Task: estimate the DFT-PBEsol result for CaAgSb (No. 62).
Answer: unit cell volume (Z = 4) 287.5 Å³

Task: estimate the DFT-r2SCAN result for Ge₃P₄ (No. 176).
Answer: cell volume V (Z = 2) 330.5 Å³ and volume per atom 23.61 Å³

Task: estimate the r2SCAN+rVV10 result for Zr₂CTe (No. 194).
Answer: conventional cell volume 144.7 Å³ and number of formula units Z 2

Task: estimate the r2SCAN+rVV10 result for LiH₅TeO₆ (No. 1).
Answer: unit cell volume (Z = 1) 109.1 Å³

Task: estimate the PET-OMat-S (machine-learned potential) result for PbCuTiH₆ (No. 216).
Answer: volume of the conventional unit cell 398.3 Å³ and number of atoms in the cell 36

Q: What does SevenNet-l3i5+D3(BJ) (machine-learned potential) give for Pb₃Zr₂TiO₉ (No. 38)?
A: The cell volume (Z = 2) is 423.6 Å³ and the volume per atom is 14.12 Å³.

Q: What does DFT-r2SCAN give for KLiBe₂Bi₂ (No. 164)?
A: The unit cell volume is 140.2 Å³ and the number of formula units Z is 1.

Q: What does DFT-HSE06 give for Sc₂TiNbO₇ (No. 8)?
A: The unit cell volume (22 atoms) is 294.8 Å³.

Q: What does DFT-PBE give for Li₂AlBS₄ (No. 7)?
A: The cell volume is 282.9 Å³ and the number of formula units Z is 2.

Task: estimate the DFT-r2SCAN result for GaAl₄BAs₆ (No. 8).
Answer: unit cell volume (Z = 2) 510.2 Å³ and volume per atom 21.26 Å³

Q: What does r2SCAN+rVV10 give for NaCo₂(SeO₄)₂(OH)·H₂O (No. 8)?
A: The volume of the conventional unit cell is 378.7 Å³ and the number of formula units Z is 2.

Task: estimate the DFT-PBEsol result for Co₅Al₄Si (No. 123).
Answer: unit cell volume (Z = 1) 110.8 Å³

Q: What does PBE+D3(BJ) give for HfPtS₄ (No. 10)?
A: The volume of the unit cell is 118.8 Å³, the number of formula units Z is 1 and the volume per atom is 19.81 Å³.

Task: estimate the DFT-r2SCAN result for FeSbTe (No. 14).
Answer: volume of the unit cell (12 atoms) 246.0 Å³

Task: estimate the DFT-r2SCAN result for BaW₂O₇ (No. 15).
Answer: volume of the unit cell 541.6 Å³ and number of atoms in the cell 40

Task: estimate the DFT-r2SCAN result for CrZrO₅ (No. 62).
Answer: volume of the conventional unit cell 503.4 Å³ and number of atoms in the cell 28

Q: What does rev-vdW-DF2 give for SnTe (Pnma)?
A: The unit cell volume is 257.5 Å³ and the number of atoms in the cell is 8.

Task: estimate the rMS-RPBEl result for ScPtAuCu (No. 47).
Answer: cell volume 63.45 Å³ and number of formula units Z 1

Q: What does PET-OMat-S (machine-learned potential) give for CrIr₂ (No. 189)?
A: The unit-cell volume is 122.3 Å³ and the number of atoms in the cell is 9.

Q: What does DFT-PBEsol give for ZrRuCo₅Ge₆ (No. 35)?
A: The conventional cell volume (Z = 2) is 341.8 Å³.

Q: What does DFT-PBEsol give for ZnTiSb₂ (No. 160)?
A: The unit cell volume (hexagonal axes, 12 atoms) is 352.2 Å³.

Q: What does PET-OMAD-S (machine-learned potential) give for ZrNb₂IrSi₄ (No. 6)?
A: The unit cell volume is 121.4 Å³ and the number of atoms in the cell is 8.

Q: What does DFT-r2SCAN give for ZrFeCo (No. 74)?
A: The unit cell volume is 173.4 Å³ and the number of atoms in the cell is 12.

Task: estimate the PET-MAD-S 1.6 (machine-learned potential) result for BeCdGe₂As₄ (No. 121).
Answer: unit cell volume 359.9 Å³ and number of formula units Z 2